{"formula": "CsMnAs", "sg": "P4/nmm", "xc": "DFT (r2SCAN)", "mean local plus induced spin moment per Mn atom [μB]": 4.66}
{"formula": "orthorhombic MoYRa₂O₆", "sg": "Immm", "xc": "r²SCAN+U", "mean local plus induced spin moment per Mo atom [μB]": 1}
{"formula": "monoclinic C₁₆H₁₄MnN₈", "sg": "P2₁/c", "xc": "r²SCAN+rVV10", "mean local plus induced spin moment per Mn atom [μB]": 5}
{"formula": "tetragonal FeTl₃Cl₅", "sg": "I422", "xc": "r²SCAN+U+rVV10", "mean local plus induced spin moment per Fe atom [μB]": 4}